Computed values

* GeClBr [No. 62]: rVV10 unit cell volume 324.9 Å³, number of atoms in the cell 12
* CoPt₂Cu₃ [No. 47]: PBEsol unit cell volume (6 atoms) 75.40 Å³, volume per atom 12.57 Å³
* AlIn₃ [No. 221]: MACE-MPA-0 (machine-learned potential) unit cell volume 98.39 Å³, number of formula units Z 1
* Sn₂PbSi [No. 156]: PBEsol unit cell volume (Z = 2) 256.8 Å³
* Al4Te3S3 [Cm]: HSE06 unit cell volume 561.1 Å³, number of atoms in the cell 20
* Ag₃AlS₄ [No. 42]: r²SCAN unit cell volume (32 atoms) 702.8 Å³, volume per atom 21.96 Å³
* Hf₄AlP [No. 124]: r²SCAN unit cell volume 226.0 Å³, number of formula units Z 2
* Na2InH5 [P4/mmm]: PET-OMAD-S (machine-learned potential) unit cell volume (Z = 1) 115.4 Å³
* Zn2Al2S5 [P-3m1]: PBE+D3(BJ) unit cell volume (9 atoms) 153.2 Å³, volume per atom 17.02 Å³
* Ag9Cu [C2/m]: PBEsol unit cell volume (20 atoms) 322.8 Å³
* Sr₅CaAg₄In₂ [No. 12]: r²SCAN unit cell volume (24 atoms) 721.0 Å³
* Hf₂TaMn₃ [No. 166]: optPBE-vdW unit cell volume (hexagonal axes) 282.7 Å³, number of atoms in the cell 18